We ran r2SCAN on copper magnesium indium sulfide (CuMg₂InS₄) in I4̄2m and found that its elastic shear modulus is 23 GPa and its Young's modulus is 62 GPa.